* hexagonal diamond elemental silicon [P6₃/mmc]: modified Tersoff (force field) unit cell volume (4 atoms) 80.01 Å³
* Co1 Li2 S2 [P4̄m2]: r²SCAN unit cell volume 81.95 Å³, number of atoms in the cell 5
* Cd1 Se3 Te3 Zn5 [P31m]: GGA-PBEsol unit cell volume 312.0 Å³, number of atoms in the cell 12
* Cs2 I4 Nd2 O6 Se1 Te1 [P1]: HSE unit cell volume (16 atoms) 471.0 Å³, volume per atom 29.44 Å³
* H1 S1 Sc1 [P6̄m2]: r²SCAN unit cell volume 37.53 Å³, number of atoms in the cell 3
* Ca2 In1 Pd3 [R3̄m]: optB88-vdW unit cell volume (hexagonal axes) 372.5 Å³, number of atoms in the cell 18, volume per atom 20.70 Å³
* LiRaAs [P63/mmc]: r2SCAN+rVV10 unit cell volume (Z = 2) 173.8 Å³, volume per atom 28.97 Å³
* KLaIn2Cl6 [R3]: MACE-MPA-0 (machine-learned potential) unit cell volume (hexagonal axes, Z = 3) 1105 Å³
* N2 O1 Sr4 [P2/m]: r²SCAN unit cell volume (56 atoms) 1310 Å³
* Y2Os3BeSi4 [P-4m2]: r²SCAN unit cell volume (10 atoms) 162.6 Å³, volume per atom 16.26 Å³
* Bi1 Cu1 Mn1 Se3 [P2₁/m]: GGA-PBEsol (remark: not the ground state) unit cell volume 254.4 Å³, number of formula units Z 2
* Br3 I3 K2 Te1 [R3m]: PET-OMat-S (machine-learned potential) unit cell volume (hexagonal axes, 27 atoms) 1154 Å³, volume per atom 42.75 Å³
* B2 O8 V3 [R3m]: GGA-PBE unit cell volume (hexagonal axes) 328.0 Å³, number of atoms in the cell 39, volume per atom 8.410 Å³
* Co1 Cu1 La1 Li1 [C2]: r²SCAN unit cell volume 150.9 Å³, number of atoms in the cell 8
* ordered Bi₂Te₁.₅Se₁.₅ [R3m]: HSE06+D3 unit cell volume (hexagonal axes) 889.8 Å³, number of atoms in the cell 30
* ordered Zr₀.₇₅Ti₀.₂₅As [P3m1]: r²SCAN unit cell volume (8 atoms) 157.5 Å³, volume per atom 19.68 Å³